DFT results

formula	space group	measured	theory	remark	result
LiF	P63/mmc, hexagonal	LiF (Fm-3m): band gap 13.6 eV (direct, at zone centre)	HSE06	-	calculated smallest valence-to-conduction band separation at the same k-point 11.53 eV
NaBi2InO6	P3, trigonal	-	r²SCAN	-	calculated smallest valence-to-conduction band separation at the same k-point 1.06 eV
CaHfMoH6	F-43m, cubic	-	HSE06	-	calculated smallest valence-to-conduction band separation at the same k-point 1.94 eV
CsBTeS	C2/m	-	HSE06	-	calculated smallest valence-to-conduction band separation at the same k-point 2.59 eV
Rb2KBiF6	Fm-3m	-	HSE06	-	calculated smallest valence-to-conduction band separation at the same k-point 6.17 eV; volumetric mass density 4.03 g/cc; energy relative to competing phases 42 meV atom⁻¹
SrHfSiO5	C2/c	-	HSE06	-	calculated smallest valence-to-conduction band separation at the same k-point 6.52 eV
AgTe3I	Pmna, orthorhombic	-	HSE06	-	calculated smallest valence-to-conduction band separation at the same k-point 1.58 eV
I3Br2Cl	Cmcm	-	HSE06	-	calculated smallest valence-to-conduction band separation at the same k-point 2.47 eV
FeGa3S6	P1, triclinic	-	r²SCAN	-	calculated smallest valence-to-conduction band separation at the same k-point 0.97 eV
ThTe2	P-3m1, trigonal	-	HSE06	-	calculated smallest valence-to-conduction band separation at the same k-point 2.25 eV
Nd6Ti8O25	P-1, triclinic	-	HSE06	4f levels left out	calculated smallest valence-to-conduction band separation at the same k-point 3.91 eV
Li3SbSe4	P-42m, tetragonal	-	HSE06	-	calculated smallest valence-to-conduction band separation at the same k-point 1.84 eV; volumetric mass density 3.53 g/cc; energy relative to competing phases 84 meV atom⁻¹